Calculated properties

zirconium(IV) sulfide (#11) was studied in r2SCAN meta-GGA, where its EFG tensor eigenvalue V_zz for Zr equals -4.57 ×10²¹ V/m², its EFG asymmetry (Zr) equals 0.34, its absolute value of the nuclear quadrupole coupling constant of zirconium equals 19.5 MHz and its highest NQR transition frequency for Zr equals 5.71 MHz. Y6RuI10 (#2) was studied in r2SCAN+rVV10, where its EFG tensor eigenvalue V_zz for Ru equals 40.1 ×10²¹ V/m², its EFG asymmetry (Ru) equals 0.04, its absolute value of the nuclear quadrupole coupling constant of ruthenium equals 446 MHz and its highest NQR transition frequency for Ru equals 134 MHz. CaPd2Ga3 (P6/mmm) was studied in r2SCAN meta-GGA, where its EFG tensor eigenvalue V_zz for Ca equals 2.89 ×10²¹ V/m², its EFG asymmetry (Ca) equals 0.00, its absolute value of the nuclear quadrupole coupling constant of calcium equals 2.85 MHz, its highest NQR transition frequency for Ca equals 0.610 MHz, its EFG tensor eigenvalue V_zz for Ga equals -7.72 ×10²¹ V/m² and its EFG asymmetry (Ga) equals 0.48. CrFe2PtN (#123) was studied in r2SCAN meta-GGA, where its EFG tensor eigenvalue V_zz for Cr equals -6.11 ×10²¹ V/m², its EFG asymmetry (Cr) equals 0.00, its absolute value of the nuclear quadrupole coupling constant of chromium equals 22.2 MHz, its highest NQR transition frequency for Cr equals 11.1 MHz, its EFG tensor eigenvalue V_zz for Fe equals -6.76 ×10²¹ V/m² and its EFG asymmetry (Fe) equals 0.97. Within r2SCAN meta-GGA, MgFeGe2 (#63) is found to have an EFG tensor eigenvalue V_zz for Ge of 11.2 ×10²¹ V/m², an EFG asymmetry (Ge) of 0.77, an absolute value of the nuclear quadrupole coupling constant of germanium of 53.3 MHz and a highest NQR transition frequency for Ge of 8.44 MHz. Within r2SCAN+rVV10, La5RhSe4 (#139) is found to have an EFG tensor eigenvalue V_zz for Rh of 16.6 ×10²¹ V/m² and an EFG asymmetry (Rh) of 0.00. Within r2SCAN meta-GGA, Ti2WSn (#123) is found to have an EFG tensor eigenvalue V_zz for Sn of -6.33 ×10²¹ V/m² and an EFG asymmetry (Sn) of 0.00. Within r2SCAN+rVV10, Eu(SH)Br (#186) is found to have an EFG tensor eigenvalue V_zz for Eu of 10.0 ×10²¹ V/m², an EFG asymmetry (Eu) of 0.00, an absolute value of the nuclear quadrupole coupling constant of europium of 219 MHz, a highest NQR transition frequency for Eu of 65.6 MHz, an EFG tensor eigenvalue V_zz for H of 2.25 ×10²¹ V/m² and an EFG asymmetry (H) of 0.00. Within r2SCAN+rVV10, C10H9Cl2N3Zn (P-1) is found to have an EFG tensor eigenvalue V_zz for Zn of -3.33 ×10²¹ V/m², an EFG asymmetry (Zn) of 0.57, an absolute value of the nuclear quadrupole coupling constant of zinc of 9.81 MHz and a highest NQR transition frequency for Zn of 2.79 MHz. Within r2SCAN+rVV10, C21H18Si (#2) is found to have an EFG tensor eigenvalue V_zz for Si of 1.31 ×10²¹ V/m² and an EFG asymmetry (Si) of 0.24. SrYBi2 (R-3m) was studied in r2SCAN+rVV10, where its EFG tensor eigenvalue V_zz for Sr equals -0.59 ×10²¹ V/m², its EFG asymmetry (Sr) equals 0.00, its absolute value of the nuclear quadrupole coupling constant of strontium equals 4.38 MHz, its highest NQR transition frequency for Sr equals 0.730 MHz, its EFG tensor eigenvalue V_zz for Y equals -0.24 ×10²¹ V/m² and its EFG asymmetry (Y) equals 0.00. Within r2SCAN meta-GGA, Ti2InB2 (#65) is found to have an EFG tensor eigenvalue V_zz for Ti of 3.09 ×10²¹ V/m², an EFG asymmetry (Ti) of 0.29, an absolute value of the nuclear quadrupole coupling constant of titanium of 18.5 MHz, a highest NQR transition frequency for Ti of 3.93 MHz, an EFG tensor eigenvalue V_zz for In of 2.10 ×10²¹ V/m² and an EFG asymmetry (In) of 0.61. Within r2SCAN+U, MgV3O8 (P21/c) is found to have an EFG tensor eigenvalue V_zz for Mg of 1.61 ×10²¹ V/m², an EFG asymmetry (Mg) of 0.67, an absolute value of the nuclear quadrupole coupling constant of magnesium of 7.73 MHz and a highest NQR transition frequency for Mg of 2.16 MHz. Ca2CdSbP (#36) was studied in r2SCAN+rVV10, where its EFG tensor eigenvalue V_zz for Cd equals 7.65 ×10²¹ V/m², its EFG asymmetry (Cd) equals 0.09, its EFG tensor eigenvalue V_zz for Sb equals -15.6 ×10²¹ V/m², its EFG asymmetry (Sb) equals 0.47, its absolute value of the nuclear quadrupole coupling constant of antimony equals 205 MHz and its highest NQR transition frequency for Sb equals 59.0 MHz. BaYPdSe3 (#62) was studied in r2SCAN+rVV10, where its EFG tensor eigenvalue V_zz for Ba equals 3.49 ×10²¹ V/m², its EFG asymmetry (Ba) equals 0.84, its absolute value of the nuclear quadrupole coupling constant of barium equals 19.9 MHz, its highest NQR transition frequency for Ba equals 11.1 MHz, its EFG tensor eigenvalue V_zz for Y equals 1.92 ×10²¹ V/m² and its EFG asymmetry (Y) equals 0.58. Within r2SCAN meta-GGA, TiTaFe2 (#123) is found to have an EFG tensor eigenvalue V_zz for Ti of -0.40 ×10²¹ V/m², an EFG asymmetry (Ti) of 0.00, an absolute value of the nuclear quadrupole coupling constant of titanium of 2.39 MHz, a highest NQR transition frequency for Ti of 0.513 MHz, an EFG tensor eigenvalue V_zz for Ta of 2.33 ×10²¹ V/m² and an EFG asymmetry (Ta) of 0.00.